Compound	Space group	Method	Result
Li4RhF7	F-43m	DFT-r2SCAN	electrons per atom (filled shells, Rh 4d) 7.0; band centre from the valence band top (filled shells, Rh 4d) -1.67 eV; electrons per atom (filled shells, F 2p) 5.7; band centre from the valence band top (filled shells, F 2p) -4.03 eV
Sc₂NiPtGa₄	Amm2, #38	DFT-r2SCAN	electrons per atom (filled shells, Sc 3d) 1.8; band centre from the Fermi level (filled shells, Sc 3d) -2.09 eV; electrons per atom (filled shells, Ni 3d) 8.9; band centre from the Fermi level (filled shells, Ni 3d) -1.97 eV; electrons per atom (filled shells, Pt 5d) 8.9; band centre from the Fermi level (filled shells, Pt 5d) -4.09 eV
RbMnICl₂	P2₁/m, #11	r²SCAN+U+rVV10	electrons per atom (filled shells, Rb 4p) 6.0; band centre from the valence band top (filled shells, Rb 4p) -9.14 eV; electrons per atom (filled shells, Mn 3d) 5.2; band centre from the valence band top (filled shells, Mn 3d) -2.74 eV; electrons per atom (filled shells, I 5p) 5.6; band centre from the valence band top (filled shells, I 5p) -0.63 eV
BaGaAlO4	C2	DFT-r2SCAN	electrons per atom (filled shells, Ba 5p) 5.9; band centre from the valence band top (filled shells, Ba 5p) -10.28 eV; electrons per atom (filled shells, Ga 4s) 0.5; band centre from the valence band top (filled shells, Ga 4s) -5.08 eV; electrons per atom (filled shells, Ga 4p) 0.8; band centre from the valence band top (filled shells, Ga 4p) -2.85 eV
Tl₂NpCl₆	P2₁/c, #14	r²SCAN+U	electrons per atom (filled shells, Cl 3p) 5.3; band centre from the valence band top (filled shells, Cl 3p) -1.74 eV
La₉InGe₃S₂₁	R3, #146	DFT-r2SCAN	electrons per atom (filled shells, Ge 4s) 1.2; band centre from the valence band top (filled shells, Ge 4s) -9.80 eV; electrons per atom (filled shells, Ge 4p) 2.2; electrons per atom (filled shells, S 3p) 4.7; band centre from the valence band top (filled shells, S 3p) -1.86 eV
WMnB	Pnma	DFT-r2SCAN	electrons per atom (filled shells, W 5d) 4.9; band centre from the Fermi level (filled shells, W 5d) -3.56 eV; electrons per atom (filled shells, Mn 3d) 5.8; band centre from the Fermi level (filled shells, Mn 3d) -2.50 eV; electrons per atom (filled shells, B 2p) 2.7; band centre from the Fermi level (filled shells, B 2p) -4.34 eV
Ti4Mo2Al3C3	C2/c	DFT-r2SCAN	electrons per atom (filled shells, C 2p) 3.2; band centre from the Fermi level (filled shells, C 2p) -4.33 eV
KPr(SeO4)2	P21/c	DFT-r2SCAN	electrons per atom (filled shells, K 3p) 6.0; band centre from the valence band top (filled shells, K 3p) -10.24 eV; electrons per atom (filled shells, Pr 5d) 1.1; band centre from the valence band top (filled shells, Pr 5d) -3.02 eV; electrons per atom (filled shells, Se 4p) 1.4; band centre from the valence band top (filled shells, Se 4p) -5.09 eV
RbAg₃Cd(CN)₆	P312, #149	DFT-r2SCAN	electrons per atom (filled shells, C 2p) 2.5; band centre from the valence band top (filled shells, C 2p) -3.31 eV; electrons per atom (filled shells, N 2p) 3.7; band centre from the valence band top (filled shells, N 2p) -3.31 eV
C₈H₂₀BNaO₄	P2₁2₁2, #18	r²SCAN+rVV10	electrons per atom (filled shells, H 1s) 0.7; band centre from the valence band top (filled shells, H 1s) -4.59 eV; electrons per atom (filled shells, B 2p) 1.1; band centre from the valence band top (filled shells, B 2p) -5.42 eV; electrons per atom (filled shells, C 2p) 3.0; band centre from the valence band top (filled shells, C 2p) -4.45 eV
C₁₀H₆Cl₄GaNSe₂	P-1, #2	r²SCAN+rVV10	electrons per atom (filled shells, Ga 4p) 0.9; band centre from the valence band top (filled shells, Ga 4p) -3.29 eV; electrons per atom (filled shells, C 2p) 2.8; band centre from the valence band top (filled shells, C 2p) -4.87 eV; electrons per atom (filled shells, Se 4p) 3.4; band centre from the valence band top (filled shells, Se 4p) -3.55 eV
LaMgPd2	Pmmn	DFT-r2SCAN	electrons per atom (filled shells, La 5d) 2.1; band centre from the Fermi level (filled shells, La 5d) -2.29 eV; electrons per atom (filled shells, La 4f) 0.2; band centre from the Fermi level (filled shells, La 4f) -2.29 eV; electrons per atom (filled shells, Pd 4d) 9.4; band centre from the Fermi level (filled shells, Pd 4d) -3.13 eV
Pd5S2	C2/c	DFT-r2SCAN	electrons per atom (filled shells, Pd 4d) 9.2; band centre from the Fermi level (filled shells, Pd 4d) -2.70 eV; electrons per atom (filled shells, S 3p) 4.3; band centre from the Fermi level (filled shells, S 3p) -5.63 eV
Sr₂Ir₅Ga₄	Fmmm, #69	DFT-r2SCAN	electrons per atom (filled shells, Ir 5d) 8.2; band centre from the Fermi level (filled shells, Ir 5d) -2.31 eV; electrons per atom (filled shells, Ga 4s) 1.2; band centre from the Fermi level (filled shells, Ga 4s) -6.97 eV; electrons per atom (filled shells, Ga 4p) 2.2; band centre from the Fermi level (filled shells, Ga 4p) -3.34 eV
K₂TlScF₆	R-3, #148	DFT-r2SCAN	electrons per atom (filled shells, Sc 3d) 1.0; band centre from the valence band top (filled shells, Sc 3d) -3.03 eV; electrons per atom (filled shells, F 2p) 5.7; band centre from the valence band top (filled shells, F 2p) -2.39 eV
B₅H₁₁	P2₁/c, #14	r²SCAN+rVV10	electrons per atom (filled shells, B 2p) 2.4; band centre from the valence band top (filled shells, B 2p) -2.93 eV; electrons per atom (filled shells, H 1s) 0.9; band centre from the valence band top (filled shells, H 1s) -3.38 eV
Pd₃VTe₄	R3m, #160	r²SCAN+rVV10	electrons per atom (filled shells, Pd 4d) 9.3; band centre from the Fermi level (filled shells, Pd 4d) -3.18 eV; electrons per atom (filled shells, V 3d) 4.0; band centre from the Fermi level (filled shells, V 3d) -1.67 eV; electrons per atom (filled shells, Te 5s) 1.8; band centre from the Fermi level (filled shells, Te 5s) -11.74 eV
Ti₆Nb₂Mo	P-3m1, #164	DFT-r2SCAN	electrons per atom (filled shells, Ti 3d) 2.9; band centre from the Fermi level (filled shells, Ti 3d) -1.24 eV; electrons per atom (filled shells, Nb 4d) 4.5; band centre from the Fermi level (filled shells, Nb 4d) -1.53 eV; electrons per atom (filled shells, Mo 4d) 5.6; band centre from the Fermi level (filled shells, Mo 4d) -1.60 eV
Nd₃AgSiSe₇	P6₃, #173	r²SCAN+rVV10	electrons per atom (filled shells, Ag 4d) 9.7; band centre from the valence band top (filled shells, Ag 4d) -3.96 eV; electrons per atom (filled shells, Nd 5d) 1.8; electrons per atom (filled shells, Si 3p) 2.3; electrons per atom (filled shells, Se 4p) 4.6; band centre from the valence band top (filled shells, Se 4p) -2.33 eV
MnPd5Cu4	P4/mmm	DFT-r2SCAN	electrons per atom (filled shells, Mn 3d) 5.4; band centre from the Fermi level (filled shells, Mn 3d) -3.22 eV; electrons per atom (filled shells, Pd 4d) 9.5; band centre from the Fermi level (filled shells, Pd 4d) -2.66 eV; electrons per atom (filled shells, Cu 3d) 9.8; band centre from the Fermi level (filled shells, Cu 3d) -1.98 eV
SrNi2(AsO4)2·2H2O	C2/m	r²SCAN+U	electrons per atom (filled shells, Ni 3d) 8.2; band centre from the valence band top (filled shells, Ni 3d) -2.38 eV; electrons per atom (filled shells, H 1s) 0.4; band centre from the valence band top (filled shells, H 1s) -7.88 eV; electrons per atom (filled shells, As 4s) 0.5; band centre from the valence band top (filled shells, As 4s) -8.69 eV
La₃Mg₄Sn₄	Immm, #71	DFT-r2SCAN	electrons per atom (filled shells, La 5d) 2.3; band centre from the Fermi level (filled shells, La 5d) -2.14 eV; electrons per atom (filled shells, La 4f) 0.1; band centre from the Fermi level (filled shells, La 4f) -1.41 eV; electrons per atom (filled shells, Sn 5s) 1.5; band centre from the Fermi level (filled shells, Sn 5s) -7.71 eV
KLuCr₂O₈	P-3m1, #164	DFT-r2SCAN	electrons per atom (filled shells, Cr 3d) 3.9; band centre from the valence band top (filled shells, Cr 3d) -3.59 eV; electrons per atom (filled shells, O 2p) 4.7; band centre from the valence band top (filled shells, O 2p) -1.97 eV
BaNi₂P₄	Fddd, #70	DFT-r2SCAN	electrons per atom (filled shells, Ba 5p) 6.0; band centre from the Fermi level (filled shells, Ba 5p) -13.09 eV; electrons per atom (filled shells, Ni 3d) 8.9; band centre from the Fermi level (filled shells, Ni 3d) -2.31 eV; electrons per atom (filled shells, P 3p) 3.7; band centre from the Fermi level (filled shells, P 3p) -4.43 eV
Nb5Mn4Fe	P4/mmm	DFT-r2SCAN	electrons per atom (filled shells, Nb 4d) 4.3; band centre from the Fermi level (filled shells, Nb 4d) -2.78 eV; electrons per atom (filled shells, Mn 3d) 5.9; band centre from the Fermi level (filled shells, Mn 3d) -1.93 eV; electrons per atom (filled shells, Fe 3d) 6.8; band centre from the Fermi level (filled shells, Fe 3d) -2.19 eV
C₁₅H₁₁BF₂N₂	C2/c, #15	r²SCAN+rVV10	electrons per atom (filled shells, N 2p) 3.5; band centre from the valence band top (filled shells, N 2p) -5.54 eV; electrons per atom (filled shells, F 2p) 5.5; band centre from the valence band top (filled shells, F 2p) -4.59 eV
Y₅Cu	C2/m, #12	DFT-r2SCAN	electrons per atom (filled shells, Y 4d) 2.1; band centre from the Fermi level (filled shells, Y 4d) -1.07 eV; electrons per atom (filled shells, Cu 3d) 9.7; band centre from the Fermi level (filled shells, Cu 3d) -3.09 eV
Y₂ScIn	Imm2, #44	DFT-r2SCAN	electrons per atom (filled shells, Y 4d) 2.1; band centre from the Fermi level (filled shells, Y 4d) -1.21 eV; electrons per atom (filled shells, Sc 3d) 1.7; band centre from the Fermi level (filled shells, Sc 3d) -0.94 eV; electrons per atom (filled shells, In 5s) 1.2; band centre from the Fermi level (filled shells, In 5s) -5.81 eV
TiNi₂Pd	P4/mmm, #123	DFT-r2SCAN	electrons per atom (filled shells, Ti 3d) 2.8; band centre from the Fermi level (filled shells, Ti 3d) -3.29 eV; electrons per atom (filled shells, Ni 3d) 8.9; band centre from the Fermi level (filled shells, Ni 3d) -2.46 eV; electrons per atom (filled shells, Pd 4d) 9.2; band centre from the Fermi level (filled shells, Pd 4d) -4.66 eV
SrLa₃Cu₂O₈	Amm2, #38	DFT-r2SCAN	electrons per atom (filled shells, La 5d) 1.2; band centre from the Fermi level (filled shells, La 5d) -3.43 eV; electrons per atom (filled shells, La 4f) 0.2; band centre from the Fermi level (filled shells, La 4f) -2.57 eV; electrons per atom (filled shells, Cu 3d) 9.1; band centre from the Fermi level (filled shells, Cu 3d) -3.36 eV
CuAuTeSe3	P21/m	DFT-r2SCAN	electrons per atom (filled shells, Te 5p) 4.4; band centre from the Fermi level (filled shells, Te 5p) -2.85 eV; electrons per atom (filled shells, Se 4p) 4.3; band centre from the Fermi level (filled shells, Se 4p) -3.81 eV